First-principles data

CsRbPb2F6 (space group Amm2) | r²SCAN | volume of the conventional unit cell 437.4 Å³ | number of formula units Z 2
Pt2SSe3 (space group Pm) | optB88-vdW | volume of the conventional unit cell 128.6 Å³ | number of atoms in the cell 6 | volume per atom 21.43 Å³
Cs2AcLaSe2S2 (space group P2/m) | rev-vdW-DF2 | volume of the conventional unit cell (8 atoms) 281.5 Å³
ZnBe2N2 (space group P-3m1) | HSE06 | volume of the conventional unit cell (5 atoms) 38.15 Å³